DFT results

Sr4CrO6 (C2/c) | r2SCAN meta-GGA (remark: another spin order may be lower) | magnetic moment per formula unit 2.00 μB
tetragonal CoPt₂Ni (P4/mmm) | r2SCAN+SOC | magnetic moment per formula unit 3.87 μB
cubic Ti₃PbO (Pm3̄m) | DFT-LDA (remark: another spin order may be lower) | magnetic moment per formula unit 1.32 μB
tetragonal NaNiN (P4₂/mmc) | r2SCAN+rVV10 | magnetic moment per formula unit 0.00 μB
tetragonal Ti₂Nb₂In (P4/nmm) | r2SCAN meta-GGA | magnetic moment per formula unit 0.00 μB
cubic LuYRh₂ (Fm3̄m) | DFT (PBEsol) | magnetic moment per formula unit 0.00 μB
monoclinic Sc₅S₇ (C2/m) | r2SCAN+rVV10 | magnetic moment per formula unit 0.00 μB
monoclinic Tl₂PaPuS₄ (P2/m) | r2SCAN+rVV10 | magnetic moment per formula unit 0.00 μB
tetragonal Ni₇Ir (P4/mmm) | HSE06 hybrid DFT (remark: another spin order may be lower) | magnetic moment per formula unit 7.07 μB
monoclinic ThSb₃N (P2₁/m) | DFT-LDA | magnetic moment per formula unit 0.00 μB
MgNi2O3 (Immm) | r2SCAN+U | magnetic moment per formula unit 0.00 μB
rhombohedral CuMnS₂ (R3̄m) | LAK (remark: not the ground state) | magnetic moment per formula unit 4.0 μB
monoclinic Fe₃Au₅CoNi (Pm) | WC (remark: another spin order may be lower) | magnetic moment per formula unit 11.31 μB
CdGa4Sb4Se (R3m) | HSE06+D3 | magnetic moment per formula unit 0.00 μB
NaFeSe2 (I-4m2) | HSE06 hybrid DFT (remark: not the ground state) | magnetic moment per formula unit 3.0 μB
tetragonal CdSnBi₂ (I4̄2d) | r2SCAN+rVV10 | magnetic moment per formula unit 0.00 μB